Formula & Space group & System & Functional & Remark & E(+1/0) - E_VBM [eV] & E_CBM - E(+1/0) [eV] & E(0/-1) - E_VBM [eV] & E_CBM - E(0/-1) [eV] \\
\hline
ZrSi2O6 & C2/c & P on Si's site & HSE06 & further charges may be stable & 5.71 & 1.07 & 5.80 & 0.99 \\